Simulation summary

## Na5In2Ga3O10 in I-4
r2SCAN+rVV10 results
cell volume: 1081 Å³
number of formula units Z: 4

## Ti$_4$WCo$_3$ in P4/mmm, tetragonal
r2SCAN+rVV10 results
cell volume (8 atoms): 108.5 Å³
volume per atom: 13.56 Å³

## MoCl$_6$ in P-31m, trigonal
rev-vdW-DF2 results
cell volume (7 atoms): 169.9 Å³

## Mn$_2$Fe$_5$Pd in Imm2, orthorhombic
SevenNet-0 (machine-learned potential) results
remark: not the ground state
cell volume: 192.9 Å³
number of atoms in the cell: 16

## CdZnTe$_2$ in R3m, rhombohedral
bond-order (force field) results
cell volume (hexagonal axes): 368.1 Å³
number of formula units Z: 3

## CsInBr3 in P-1
PBEsol results
cell volume: 416.9 Å³
number of atoms in the cell: 10
volume per atom: 41.69 Å³

## HfCu$_8$Au$_3$ in R3m, rhombohedral
r2SCAN results
cell volume (hexagonal axes): 490.3 Å³
number of formula units Z: 3
volume per atom: 13.62 Å³

## CaMnPt6Al3 in P63/mmc
PBE results
cell volume (22 atoms): 359.7 Å³

## CaYRh$_4$ in F-43m, cubic
PET-OMAD-S (machine-learned potential) results
cell volume (24 atoms): 411.3 Å³

## NaIn$_3$P$_2$Se$_2$ in P-4m2, tetragonal
LDA results
cell volume (8 atoms): 214.3 Å³

## MgLaAuGe$_2$ in I-4m2, tetragonal
LDA results
cell volume: 200.2 Å³
number of formula units Z: 2

## Ba$_2$CoPtN in P4/mmm, tetragonal
PET-OMat-S (machine-learned potential) results
remark: not the ground state
cell volume: 116.7 Å³
number of atoms in the cell: 5

## CuZn2AlSe4 in I-42m
HSE06 results
cell volume (16 atoms): 360.8 Å³
volume per atom: 22.55 Å³

## Au$_2$MoO$_4$ in P4$_2$/mcm, tetragonal
r2SCAN results
cell volume: 225.5 Å³
number of formula units Z: 2
volume per atom: 16.11 Å³

## InGa4AsP4 in R3m
PBEsol results
cell volume (hexagonal axes, 30 atoms): 649.1 Å³
volume per atom: 21.64 Å³

## ordered Sn$_{0.5}$Ge$_{0.5}$ in Pmma, orthorhombic
PBEsol results
cell volume (4 atoms): 114.5 Å³

## Ta$_2$NbC$_3$ in C2/m, monoclinic
PBEsol results
cell volume (24 atoms): 263.2 Å³

## La4NiGa in C2/c
r2SCAN results
cell volume: 704.9 Å³
number of formula units Z: 4
volume per atom: 29.37 Å³

## tetragonal barium molybdate(VI)
HSE06 results
cell volume: 404.1 Å³
number of atoms in the cell: 24

## scandium(III) nitride (ScN) in P6$_3$/mmc, hexagonal
PET-MAD-S 1.6 (machine-learned potential) results
cell volume: 53.27 Å³
number of atoms in the cell: 4

## α-terbium metaborate
r2SCAN results
cell volume (40 atoms): 383.6 Å³

## VNi8Si2 in Immm
r2SCAN results
cell volume: 241.6 Å³
number of atoms in the cell: 22

## monoclinic rubidium tantalate
r2SCAN results
cell volume (40 atoms): 666.4 Å³

## TaVSiGe in Pmm2, orthorhombic
rSCAN results
cell volume (8 atoms): 120.9 Å³

## chalcopyrite cadmium germanium diarsenide
LDA results
cell volume (Z = 4): 392.2 Å³

## TlSbF$_8$ in Amm2, orthorhombic
LDA results
remark: doubtful: it relaxed to a cell whose proportions differ from the given one's by over 8%
cell volume: 253.1 Å³
number of atoms in the cell: 20

## Ba$_6$AlPbSb in P-6, hexagonal
PET-OMat-S (machine-learned potential) results
cell volume (9 atoms): 403.8 Å³

## NiAsSe in P2$_1$3, cubic
SevenNet-l3i5 (machine-learned potential) results
cell volume (Z = 4): 202.1 Å³

## InZr3 in I4/mmm
HSE06 results
cell volume: 180.1 Å³
number of formula units Z: 2

## CaPd2Au4 in I4/mmm
r2SCAN results
cell volume (Z = 2): 259.4 Å³
volume per atom: 18.53 Å³

## Tl4O4ClFI2 in Fmm2
rVV10 results
cell volume (Z = 4): 1116 Å³
volume per atom: 23.25 Å³

## X2-yttrium oxyorthosilicate in C2/c, monoclinic
PBE0 results
cell volume (Z = 8): 860.2 Å³
volume per atom: 13.44 Å³